## CdI2-type VI2 in P-3m1
r2SCAN+U+rVV10 results
energy above hull (E_hull): 0.0 meV atom⁻¹
density: 5.18 g/cc
formation enthalpy with spin-orbit coupling: -0.755 eV atom⁻¹
observed: density 5 g/cm³ (273 K), formation enthalpy -263.59 kJ/mol (hexagonal, 298 K)

## SnAu2BaSe3S in P1, #1
r2SCAN+rVV10 results
energy above hull (E_hull): 27 meV atom⁻¹
cohesive energy: 3.88 eV atom⁻¹
density: 6.79 g/cc
formation enthalpy with spin-orbit coupling: -0.804 eV atom⁻¹

## La2GeO2S3 in Pnma, #62
DFT (r2SCAN) results
energy above hull (E_hull): 0.0 meV atom⁻¹
cohesive energy: 5.67 eV atom⁻¹
density: 5.03 g/cc

## Ca(HSeO4)2·H2O in P21/c
r2SCAN+rVV10 results
energy above hull (E_hull): 1 meV atom⁻¹
cohesive energy: 3.92 eV atom⁻¹
density: 3.33 g/cc

## C7H4IN in P21/c
r2SCAN+rVV10 results
energy above hull (E_hull): 377 meV atom⁻¹
cohesive energy: 5.20 eV atom⁻¹
density: 2.23 g/cc
formation enthalpy with spin-orbit coupling: 0.148 eV atom⁻¹

## ScLa3Rb4Se8 in R-3m, #166
r2SCAN+rVV10 results
energy above hull (E_hull): 26 meV atom⁻¹
cohesive energy: 4.62 eV atom⁻¹
density: 4.64 g/cc

## BeCs2O2 in P21/c, #14
DFT (r2SCAN) results
energy above hull (E_hull): 0.0 meV atom⁻¹
cohesive energy: 4.13 eV atom⁻¹
density: 4.59 g/cc

## NbBaKS4 in Pnma, #62
r2SCAN+rVV10 results
energy above hull (E_hull): 0.0 meV atom⁻¹
cohesive energy: 4.86 eV atom⁻¹
density: 3.30 g/cc

## Cs2PS5 in P-1, #2
r2SCAN+rVV10 results
energy above hull (E_hull): 0.0 meV atom⁻¹
cohesive energy: 3.48 eV atom⁻¹
density: 3.11 g/cc

## BaH2I in Amm2, #38
r2SCAN+rVV10 results
energy above hull (E_hull): 33 meV atom⁻¹
cohesive energy: 3.16 eV atom⁻¹
density: 4.32 g/cc
formation enthalpy with spin-orbit coupling: -1.064 eV atom⁻¹

## NaAg(CN)2 in C2/c
DFT (r2SCAN) results
energy above hull (E_hull): 230 meV atom⁻¹
cohesive energy: 4.81 eV atom⁻¹
density: 2.95 g/cc

## K2GeSi3O9 in P63/m, #176
DFT (r2SCAN) results
energy above hull (E_hull): 0.0 meV atom⁻¹
cohesive energy: 5.67 eV atom⁻¹
density: 3.33 g/cc

## Ga2LaKI6 in R3, #146
r2SCAN+rVV10 results
energy above hull (E_hull): 117 meV atom⁻¹
cohesive energy: 3.10 eV atom⁻¹
density: 4.15 g/cc
formation enthalpy with spin-orbit coupling: -1.096 eV atom⁻¹

## MnLi4SiO6 in C2, #5
r2SCAN+U results
energy above hull (E_hull): 35 meV atom⁻¹
density: 3.63 g/cc

## C10H20O2 in P21, #4
r2SCAN+rVV10 results
energy above hull (E_hull): 84 meV atom⁻¹
cohesive energy: 4.32 eV atom⁻¹
density: 1.17 g/cc

## C9H12BIO5 in P-1, #2
r2SCAN+rVV10 results
energy above hull (E_hull): 272 meV atom⁻¹
cohesive energy: 4.69 eV atom⁻¹
density: 2.04 g/cc
formation enthalpy with spin-orbit coupling: -0.427 eV atom⁻¹